DFT results

Task: estimate the r²SCAN result for V6Zn intermetallic (space group R-3, #148).
Answer: magnetic moment 0.00 μB/formula unit

Task: estimate the HSE06 result for Ta2RuFePb4O12 (space group I4/mmm, #139) (remark: another spin order may be lower).
Answer: total magnetic moment 6.0 μB/formula unit

Task: estimate the PBE result for the sodium manganese phosphide Na3MnP2 (space group Ibam, #72).
Answer: magnetic moment 0.00 μB per formula unit

Task: estimate the r²SCAN result for the barium cerium oxide Ba3Ce2O7 (space group I4/mmm, #139).
Answer: total spin moment 0.00 μB per formula unit

Q: What does LDA give for MoTaS3Te (space group P3m1, #156)?
A: The net magnetic moment is 0.00 μB per formula unit.

Task: estimate the r²SCAN+rVV10 result for the cesium protactinium selenide CsPaSe3 (space group R-3m, #166).
Answer: total magnetic moment 0.00 μB per formula unit

Task: estimate the r²SCAN result for the lutetium gallium oxide LuGaO (space group P-3, #147).
Answer: magnetic moment 0.00 μB per formula unit

Q: What does r²SCAN+U+rVV10 give for the copper iron rhodium oxide CuFeRh2O5 (space group Cmc21, #36) (remark: the magnetic order is undecided)?
A: The net magnetic moment is 3.00 μB per formula unit.

Task: estimate the r²SCAN result for Hf2Re3Ir intermetallic (space group P63/mmc, #194).
Answer: magnetic moment per formula unit 0.00 μB

Task: estimate the LDA+U result for EuAs2O4I (space group P4/mmm) (remark: another spin order may be lower).
Answer: total spin moment 6.00 μB/formula unit

Task: estimate the PBEsol result for Mo3ZrS6Te2 (space group P3m1, #156).
Answer: magnetic moment 0.00 μB/formula unit

Q: What does HSE06 give for LiInMn2Sn2 intermetallic (space group Imma, #74) (remark: another spin order may be lower)?
A: The magnetic moment per formula unit is 8.27 μB.